HSE06 gives BeSiAs₂ (Pna2₁) a unit-cell volume of 602.9 Å³ and a number of atoms in the cell of 32.